DFT-r2SCAN gives the (010) surface of Ti2ZnGa3 [Cmmm] (ending in Ga over Ti) a workfunction of 4.2 eV.
HSE03 gives MnPd2Pt9 [P4/mmm, tetragonal] a computed energy gap of 0.0 eV.
r²SCAN+SOC predicts that Ga3GeMg6Si2 [C2, monoclinic] (-0.8% biaxial strain in the (001) plane) has a density of states within about 0.4 eV of the Fermi energy of 0.178 states/eV per atom, an E_strain of 1.134 meV/atom and an average of the two in-plane principal stresses (tension taken as positive) of -1.220 GPa.
r²SCAN+rVV10 gives AgInMn2Te4 [I-42m, tetragonal] an energy above the convex hull of 14 meV/atom, a cohesion energy of 3.28 eV per atom, a ρ of 5.46 g/cm3 and a DFT+SOC formation energy of -0.425 eV per atom.
r²SCAN+rVV10 and r²SCAN gives Se2SrTe [Pm, monoclinic] a Fröhlich polaron constant α of conduction electrons of 0.829, a polaronic binding energy of a conduction electron of 14 meV, a polaron effective mass m*_p (electron) of 0.30 m_e, a hole–LO-phonon Fröhlich coupling α_h of 1.14, an E_b (hole polaron) of 20 meV and a polaron effective mass m_p* (holes) of 0.62 m_e.
r²SCAN+rVV10 with HSE06 band edges gives an O(P) center in Cs2InP2Rb [Ibam, orthorhombic] (in the growth that favours it most) (remark: further charges may be stable) an E_f(q = +1, E_F = E_VBM) of 0.79 eV, an E_f(q = -1, E_F = E_VBM) of 3.56 eV and an E_f(q = -2, E_F = E_VBM) of 5.76 eV.
HSEsol gives GaPt2Zr [P63/mmc, hexagonal] a min. optical phonon freq. at Γ (imag. as negative) of 65.95 cm⁻¹.
DFT-r2SCAN predicts that InMg6Pd5 [Immm, orthorhombic] has a number of 4d electrons per palladium atom in filled states of 9.6, a normalized first moment of the occupied Pd 4d projected density of states about E_F of -3.12 eV, a number of 5s electrons per indium atom in filled states of 1.5, a normalized first moment of the occupied In 5s projected density of states about E_F of -5.94 eV, a number of 5p electrons per indium atom in filled states of 3.2 and a normalized first moment of the occupied In 5p projected density of states about E_F of -2.94 eV.
DFT-r2SCAN predicts that ordered Hf0.5Ti0.5Rh3In2 [Amm2, orthorhombic] (-2% biaxial strain in the (001) plane) has a unit cell dimension a of 6.667 Å, a b-axis lattice constant of 4.295 Å, a unit-cell edge length c of 13.45 Å, a ρ of 11.24 g/cm3, an average distance from each atom to its closest neighbor of 2.694 Å and a shortest center-to-vertex distance in the Rh coordination polyhedron of 2.641 Å.
DFT-r2SCAN gives the 99Ru Mössbauer spectrum of Ru3IrO8 [Immm] an average isomer shift relative to Ru metal of -0.26 mm/s.
r²SCAN+rVV10 gives AsPtTe4 [C2/m, monoclinic] a work function of the layer of 4.97 eV, a layer height h from lowest to highest nucleus of 3.25 Å, a centre-to-centre layer separation in the crystal of 5.53 Å and a minimum interatomic separation between neighbouring layers of 3.24 Å.
r²SCAN+rVV10 with HSE06 band edges gives P63/mmc InGaO3(11-20) on Pm-3m KTaO3(110) a ΔE_v (InGaO3 relative to KTaO3) of -0.494 eV and a ΔE_c (InGaO3 relative to KTaO3) of -0.626 eV.
DFT-r2SCAN gives Ba2Ga7Ir [P-4m2, tetragonal] an ε″ (interband, 0.5 eV) of 67, an ε″ (interband, 0.75 eV) of 48, an ε″ (interband, 1 eV) of 28, an ε″ (interband, 1.25 eV) of 23, an ε″ (interband, 1.5 eV) of 35 and an ε″ (interband, 2 eV) of 20.
DFT-r2SCAN gives As4Hf2NiPd3Zr [Pm, monoclinic] a plasma energy of 1.06 eV, a root mean square (RMS) electron velocity on the Fermi surface of 3.00 ×10⁵ m/s, a ρλ of 138 ×10⁻¹⁶ Ω m², a minimum unscreened plasma frequency of 0.84 eV, a largest intraband plasma frequency of 1.17 eV and a resistivity × MFP along the best axis of 101 ×10⁻¹⁶ Ω m².
MACE-MPA-0 (machine-learned potential) predicts that Cd6O5S [R3, rhombohedral] has a ΔH_f of -1.0 eV per atom.
DFT-r2SCAN gives InRh2Ta2 [I4/mmm, tetragonal] a bulk modulus B_0 of 184 GPa.
DFT-HSE06 predicts that BeSe4Zn3(110) [P-43m, cubic] (top layer ZnBeSe2, then Se, from the bulk band edges) has an E_vac − E_VBM of 6.4 eV.
r²SCAN+rVV10 predicts that AsCdSbSn [I212121, orthorhombic] (at 300 K) has a median MFP of heat-carrying phonons of 160 nm, a median heat-carrier speed of 1.9 km/s and a median phonon lifetime (heat-carrying modes) of 85 ps.
r²SCANh gives FeGaIn2O6 [R3, rhombohedral] a net magnetic moment μ of 0.0 μ_B/atom.
r²SCAN+rVV10 predicts that P2Ru2Se [P21/c, monoclinic] has a ρ of 7.47 g/cm3, an energy above the convex hull of competing phases of 126 meV/atom and a cohesion energy of 5.19 eV per atom.
HSE06 + spin-orbit coupling predicts that the GaAs/AlP heterojunction, (110) orientation, at the in-plane lattice constant of GaAs0.125P0.875 has a ΔE_c (AlP relative to GaAs) of -0.363 eV, a ΔE_v (GaAs relative to AlP) of 1.38 eV, a computed energy gap of GaAs of 1.23 eV and a computed energy gap of AlP of 2.25 eV.
DFT-r2SCAN predicts that FIn2Li3Se4 [Cm, monoclinic] has a net magnetic moment μ of 0.0 μ_B/atom.
DFT-r2SCAN predicts that Ta5V(100) [Cmmm, orthorhombic] has a workfunction of 4.7 eV.
DFT-r2SCAN predicts that SrMg2MoN4 [Pmn21] has an elastic constant C44 of 32.9 GPa, an elastic constant C55 of 64.6 GPa and an elastic constant C66 of 65.5 GPa.